DFT results

## NaTaVO5 in C2/c, No. 15
HSE06 results
calculated minimum direct energy gap: 2.42 eV
calculated band gap including spin-orbit coupling: 2.29 eV

## Rb2Be3S4 in Ibam, No. 72
HSE06 results
calculated minimum direct energy gap: 4.38 eV
calculated band gap including spin-orbit coupling: 4.34 eV

## HgInSbTe in I212121, No. 24
HSE06 results
calculated minimum direct energy gap: 0.17 eV

## C13H16N4OS in P-1, No. 2
HSE06 results
calculated minimum direct energy gap: 3.15 eV
calculated band gap including spin-orbit coupling: 3.13 eV

## C10H14Cl4 in P21, No. 4
HSE06 results
calculated minimum direct energy gap: 6.00 eV
calculated band gap including spin-orbit coupling: 6.00 eV

## Pb3SiO5 in P21, No. 4
HSE06 results
calculated minimum direct energy gap: 3.31 eV
calculated band gap including spin-orbit coupling: 2.99 eV
ρ: 7.92 g/cm^3
E_hull (compound itself excluded from the hull): 13 meV atom⁻¹

## acetonitrile in Cmc21, No. 36
HSE06 results
calculated minimum direct energy gap: 8.18 eV
calculated band gap including spin-orbit coupling: 7.90 eV

## thortveitite (Sc2Si2O7) in C2/m
GW (G0W0@r²SCAN) results
calculated minimum direct energy gap: 8.00 eV
spectral weight of the quasiparticle peak at the VBM: 0.79
QP renormalization factor Z_CBM: 0.80

## Rb2KThF8 in I-4m2, No. 119
HSE06 results
calculated minimum direct energy gap: 0.37 eV
calculated band gap including spin-orbit coupling: 0.36 eV

## Gd2Cl5 in P21/m, No. 11
r²SCAN+rVV10 results
calculated minimum direct energy gap: 1.14 eV

## EuGaTeO6 in P312, No. 149
HSE06 results
calculated minimum direct energy gap: 3.31 eV

## lizardite Mg3Si2O5(OH)4 in P63cm, No. 185
HSE06 results
calculated minimum direct energy gap: 6.28 eV
calculated band gap including spin-orbit coupling: 6.27 eV

## Tl2MgSnO6 in R3, No. 146
r2SCAN results
calculated minimum direct energy gap: 1.04 eV
calculated band gap including spin-orbit coupling: 1.01 eV

## Ca3Cd3CoO8 in R-3m, No. 166
HSE06 results
calculated minimum direct energy gap: 2.98 eV

## Ba2LaCrO6 in C2/m, No. 12
HSE06 results
calculated minimum direct energy gap: 1.82 eV

## KMnTiSe3 in P-1, No. 2
HSE06 results
calculated minimum direct energy gap: 1.65 eV